Simulation summary

Calculations on PdCoMn4Nb6 (space group I4/mmm, tetragonal) with PBEsol yield a lowest optical phonon at the zone centre (negative if imaginary) of 69.16 cm⁻¹.
With r²SCAN, we obtain for Ga2Zn2Pd2Mg (space group R-3m, rhombohedral) a unscreened plasma energy of free electrons of 7.13 eV, a least unscreened plasma energy over polarisations of 4.30 eV, a lowest plasmon of 14.25 eV, a plasmonic quality −ε1/ε2 at 633 nm of 0.30, a sunlight absorbed by an opaque piece of 30 % and a daylight through a 10 nm film of 22 %.
With r²SCAN+rVV10 with HSE06 band edges, we obtain for a H interstitial defect (H_i) in ZnCd2Se3 (space group Imm2, orthorhombic) a transition level above valence band (+1/-1) of 1.49 eV and a transition level below conduction band (+1/-1) of 0.22 eV.
Calculations on ZnCd4Mg2Te7 (space group R3m, rhombohedral) with vdW-DF-C09 yield a computed band gap of 0.96 eV.
With HSE06, we obtain for V2Bi24O41 (space group P222, orthorhombic) a computed band gap of 2.80 eV.
Calculations on the F self-interstitial (F_i) in cesium hexafluorobismuthate (CsBiF6) (space group R-3, rhombohedral) (Δμ at the growth limit of lowest defect ΔHf) with r²SCAN with HSE06 band edges yield a formation energy with Fermi level in mid gap of 1.86 eV.
With r²SCAN, we obtain for K3EuP2O8 (space group P2_1/m, monoclinic) an other spins edge below the valence band top of 0.07 eV and an other spins edge above the conduction band bottom of 3.94 eV.
Calculations on CeLi2P2 (space group P-3m1, trigonal) with r²SCAN yield a gap slope with pressure of 17.0 meV/GPa, a computed gap slope with log volume of -0.98 eV, a computed least direct gap slope with log volume of -1.12 eV and a hydrostatic bulk modulus of 57.4 GPa.
Calculations on P42/mnm SnO2(100) on C2/c GdNbO4(110) with r²SCAN+rVV10 yield a work of separation of 1.39 J/m², a shortest distance across of 2.04 Å and an interface dipole of 2.13 eV.
With r²SCAN+rVV10, we obtain for C12H32Se2Si4 (space group P-1, triclinic) a band centre from the valence band top (filled shells, Se 4p) of -2.34 eV.
Calculations on Al2TaW (space group Cmmm, orthorhombic) with SCAN yield a computed band gap of 0.00 eV.
Calculations on Sc4SiGeO10 (space group I-4m2, tetragonal) (+3% [110]/[001] shear strain) with mBJ yield a computed smallest direct gap of 4.278 eV.